DFT results

Crystal & Space group & Case & Functional & Result & observed \\
\hline
monoclinic tantalum pentoxide (Ta2O5) & No. 12 & - & HSE06 & Voigt–Reuss–Hill shear modulus 26.67 GPa; VRH Young's modulus 71.30 GPa; Poisson's ratio (Hill) 0.337; polycrystalline longitudinal sound velocity 4.317 km s⁻¹; polycrystalline shear wave velocity 2.143 km s⁻¹; Debye temperature ΘD from the average sound velocity 272.9 K & Ta2O5 (phase not stated): shear modulus 58 GPa (effective C44 of textured sputtered film, surface acoustic waves), Young's modulus 117 GPa (solid (dense) thin film), Poisson's ratio 0.23 (deposited film), longitudinal speed of sound 4.8 km/s (textured sputtered film, surface acoustic waves), transverse speed of sound 2.6 km/s (textured sputtered film, surface acoustic waves) \\
trigonal RbPtO6I & No. 149 & same cell size and shape as KPtO6I & PBEsol & Voigt–Reuss–Hill shear modulus 31.17 GPa; VRH Young's modulus 82.15 GPa; elastic tensor component C11 180.1 GPa; elastic tensor component C12 100.1 GPa; elastic tensor component C13 39.45 GPa & - \\
tetragonal copper indium bismuth selenide CuIn2BiSe2 & No. 119 & - & LDA & Voigt–Reuss–Hill shear modulus 17.37 GPa; VRH Young's modulus 47.14 GPa; elastic tensor component C11 86.48 GPa; elastic tensor component C12 35.55 GPa; elastic tensor component C13 46.73 GPa; elastic tensor component C33 64.80 GPa & - \\
hexagonal Ti2WCu6 intermetallic & No. 191 & - & PET-MAD-S 1.6 (machine-learned potential) & Voigt–Reuss–Hill shear modulus 60.58 GPa; VRH Young's modulus 160.3 GPa; elastic tensor component C11 270.5 GPa; elastic tensor component C12 106.7 GPa; elastic tensor component C13 73.51 GPa; elastic tensor component C33 306.6 GPa & - \\
rhombohedral Ca2BiIO6 & No. 146 & - & SevenNet-0 (machine-learned potential) & Voigt–Reuss–Hill shear modulus 26.89 GPa; VRH Young's modulus 70.06 GPa; elastic tensor component C11 106.4 GPa; elastic tensor component C12 48.79 GPa; elastic tensor component C13 35.97 GPa; elastic tensor component C33 85.29 GPa & - \\
CdZnGeO4 & Imma & - & PET-OMat-S (machine-learned potential) & Voigt–Reuss–Hill shear modulus 57.10 GPa; VRH Young's modulus 148.8 GPa; Poisson's ratio (Hill) 0.303; polycrystalline longitudinal sound velocity 5.755 km s⁻¹; polycrystalline shear wave velocity 3.058 km s⁻¹; Debye temperature ΘD from the average sound velocity 441.8 K & - \\
orthorhombic magnesium lanthanum nitride MgLa3N & No. 47 & - & SevenNet-0 (machine-learned potential) & Voigt–Reuss–Hill shear modulus 10.77 GPa; VRH Young's modulus 29.49 GPa; Poisson's ratio (Hill) 0.370; polycrystalline longitudinal sound velocity 3.110 km s⁻¹; polycrystalline shear wave velocity 1.414 km s⁻¹; Debye temperature ΘD from the average sound velocity 156.2 K & - \\
NiRu7 & Fm-3m & - & GFN1-xTB (tight binding) & Voigt–Reuss–Hill shear modulus 120.4 GPa; VRH Young's modulus 298.4 GPa; elastic tensor component C11 312.5 GPa; elastic tensor component C12 129.4 GPa; elastic tensor component C44 144.7 GPa; Poisson's ratio (Hill) 0.239 & - \\